r²SCAN+U run on MoBaTlF₆ [P3̄1c, trigonal] finished: Nv at 300 K = 1.6e+20 cm^-3, energy separation to the next valence band of the same spin = 0.06 eV, energy separation between the spin-up and spin-down valence-band maxima = 1.38 eV
r2SCAN run on RuSi0.233Sc0.767 [Pm-3m], random alloy finished: average ruthenium–silicon nearest-neighbour (NN) separation = 2.62 Å, average ruthenium–scandium nearest-neighbour (NN) separation = 2.74 Å
HSE06 run on MgLa [Cmcm, orthorhombic], at the lattice parameters of LaIn finished: lowest q = 0 optical phonon frequency ν_opt (minus sign if imaginary) = 52.72 1/cm
r2SCAN run on Nb₈AsS [P4mm, tetragonal] finished: volume = 18 Å³ per atom
PBEsol run on Ba3Sc2Cu2O5S2 [I4/mmm] finished: elastic Debye temperature θD = 387.4 K
r2SCAN run on Mo₄W₅V [P4/mmm, tetragonal] finished: 400–700 nm absorption cross section per volume of a sphere in water in the small-particle limit = 10 μm²/μm³, 700–1350 nm absorption cross section per volume of a sphere in water in the small-particle limit = 4.2 μm²/μm³
r2SCAN run on Ga₇Zn₂Mg₂ [C2/m, monoclinic] finished: modulus of the zinc nuclear quadrupole coupling e²Qq/h = 6.07 MHz, highest nuclear quadrupole resonance frequency of zinc = 1.80 MHz
r²SCAN+SOC run on TaCuS₃ [Pnma, orthorhombic], conduction electrons (remark: The undoped crystal's own electrons and holes change the coefficient by 10 μV/K or more up to 10¹⁹ per cm³ at 600 K and up to 10²⁰ at 900 K, and the second set's often at heavier doping and lower temperature too. Those values hang on the gap, and on giving electrons and holes the same relaxation time. r2SCAN usually makes a gap too narrow) finished: 900 K Seebeck coefficient when doped to 1e+18 carriers per cubic centimeter = -47 uV/K, 900 K Seebeck coefficient when doped to 1e+19 carriers per cubic centimeter = -182 uV/K, 900 K Seebeck coefficient when doped to 1e+20 carriers per cubic centimeter = -324 uV/K, 900 K Seebeck coefficient when doped to 1e+21 carriers per cubic centimeter = -148 uV/K
PBEsol run on AcLi₂NaSb₂ [P3̄m1, trigonal] (remark: doubtful) finished: one-third of the trace of the high-frequency dielectric tensor = 13.70, polarization-averaged long-wavelength refractive index = 3.702
r²SCAN+rVV10 run on tetragonal MoO₂ (101) grown on hexagonal Na₃P (0001) finished: minimum interfacial distance = 2.18 Å, interfacial dipole energy = 1.84 eV
r2SCAN run on SnHg₂SiP₄ [I4̄, tetragonal] finished: electron DOS effective mass = 0.074 m_e, effective DOS Nc (T = 300 K) = 5.1e+17 cm^-3, ΔE to next CB = 0.91 eV, effective mass (holes) = 0.49 m_e, hole density-of-states effective mass = 0.89 m_e, Nv at 300 K = 2.1e+19 cm^-3
r2SCAN run on TlCa₃N [Pm3̄m, cubic] finished: electric field gradient (EFG) Vzz at calcium nuclei = -8.42 ×10²¹ V/m², calcium electric field gradient (EFG) asymmetry parameter = 0.00, modulus of the calcium nuclear quadrupole coupling e²Qq/h = 8.31 MHz, highest nuclear quadrupole resonance frequency of calcium = 1.78 MHz, electric field gradient (EFG) Vzz at thallium nuclei = 0.00 ×10²¹ V/m², electric field gradient (EFG) Vzz at nitrogen nuclei = 0.00 ×10²¹ V/m²
r²SCAN+rVV10 run on HfIn₂I₆ [R3̄, rhombohedral] finished: C11 = 24.5 GPa, C12 = 15.3 GPa, C13 = 8.1 GPa, C33 = 18.6 GPa, C44 = 6.7 GPa, C14 = 2.9 GPa
r2SCAN run on InRhMg [P4₂/mmc, tetragonal] finished: unscreened Drude ħω_p = 6.05 eV, lowest unscreened intraband plasma energy over electric-field directions = 4.33 eV, ħω of the lowest plasmon = 12.45 eV, plasmonic FOM (−Re ε/Im ε) at 633 nm = 0.45, solar energy absorption of an opaque layer = 39 %, fraction of daylight transmitted by a 10-nm-thick film = 52 %
r2SCAN run on HfGeSe [P4/nmm, tetragonal] finished: percentage lattice strain Δa/a at 1% volume dilatation = 0.31, % change in c per 1% change in cell volume = 0.38
HSEsol+SOC run on Al₃Au₅CoZr₃ [Imm2, orthorhombic] finished: D(E) averaged from about 0.4 eV below to about 0.4 eV above EF = 0.262 states/eV per atom
RPA+ on r²SCAN's orbitals run on zircon-type ZrSiO₄, V_{O}[0], neutral charge state (remark: this method missed its lab check) finished: formation energy with the chemical potential set to half the energy of a free O₂ molecule = 6.09 eV
r2SCAN run on Ga₃V₁₃ [Amm2, orthorhombic] finished: NN V–V separation = 2.56 Å, distance between the nearest vanadium and gallium atoms = 2.59 Å
rVV10 run on CO₂ [P4₂/mnm, tetragonal], at p = 4 GPa finished: bulk modulus K = 34 GPa [expt.: CO2 (I, Pa-3) at ambient pressure: bulk modulus 6.1 GPa]
r²SCAN+rVV10 run on C₁₆H₃₀CrO₄P₂ [P1̄, triclinic] finished: electric field gradient (EFG) Vzz at chromium nuclei = 4.25 ×10²¹ V/m², chromium electric field gradient (EFG) asymmetry parameter = 0.06, modulus of the chromium nuclear quadrupole coupling e²Qq/h = 15.4 MHz, highest nuclear quadrupole resonance frequency of chromium = 7.71 MHz, electric field gradient (EFG) Vzz at phosphorus nuclei = -7.04 ×10²¹ V/m², phosphorus electric field gradient (EFG) asymmetry parameter = 0.05
r2SCAN run on Mg3AgZn8 [P3m1] finished: calculated E_gap = 0.0 eV
r²SCAN+rVV10 shifted to the HSE06 gap run on C₇H₇NO₆Sr [P1̄, triclinic] finished: 589 nm refractive index along an indicatrix axis inclined at 14° to a = 1.53, refractive index at 589 nm in a direction 43° from the b axis = 1.80, principal refractive index at 589 nm (axis inclined 42° to c) = 1.84
HSE06 run on Al₂CuNiPt₂ [R3m, rhombohedral] finished: calculated E_gap = 0.0 eV
r2SCAN run on Pd₅MgY₄ [P4/mmm, tetragonal] finished: orbital-resolved DOS at EF for Y 4d (eV⁻¹ per Y atom) = 0.59, orbital-resolved DOS at EF for Pd 4d (eV⁻¹ per Pd atom) = 0.14
r2SCAN run on AuPt₅Y₆ [Cmmm, orthorhombic] finished: volume = 21 Å³ per atom
r2SCAN run on CuPd₂Nb₃ [P4/mmm, tetragonal] finished: width of the hyperbolic frequency range = 0.00 eV, average interband contribution to Im(ε) in the 800–2500 nm range = 55
r²SCAN+rVV10 run on C₁₂H₈Br₂CoN₄ [Pnnm, orthorhombic] finished: hole mass along the a-axis = 2.0 m_e, effective mass of holes in the c direction = 3.4 m_e
HSE06 run on Cu₃Ag₃P₂S₈ [P1, triclinic], Cl_{S}, Wyckoff position 1a (0.4, 0.5, 0.78) (remark: further charges may be stable) finished: (+/−) thermodynamic transition level above the valence band edge = 1.14 eV, (+/−) thermodynamic transition level below the conduction band edge = 1.20 eV
r²SCAN+rVV10 run on amorphous Zr-doped HfO₂ (10 cation % Zr) (remark: a learned potential made the glass) finished: minimum thermal conductivity at 300 K (Cahill-Pohl model) = 0.93 W/(m·K), high-temperature k_min from the Cahill model = 1.0 W/(m·K), longitudinal elastic wave speed = 4.80 km/s, transverse sound speed cT = 2.50 km/s
r2SCAN run on rhombohedral perovskite AlLaO₃ finished: crystal density = 6.513 g/cm³, average distance from each atom to its closest neighbor = 2.027 Å, unit-cell edge length a = 5.368 Å, unit-cell edge length c = 13.11 Å, mean distance between the lanthanum site and the 6 closest atoms = 2.604 Å [expt.: density 6.51 g/cm³ (rhombohedral perovskite), a = 3.792 Å (pseudocubic perovskite, single crystal, pseudocubic cell)]
r²SCAN+U run on PuLiNa₂Br₆ [R3, rhombohedral] finished: calculated direct gap Eg^dir = 2.00 eV, calculated Eg (with SOC) = 1.85 eV
r²SCAN+rVV10 with HSE06 band edges run on Bi₂Se₂S [Pnma, orthorhombic], Sn_{Bi}, growth environment most conducive to this defect, lattice site 4c (0.01, 0.25, 0.17) (remark: further charges may be stable) finished: defect formation energy with EF halfway between the VBM and CBM = 0.58 eV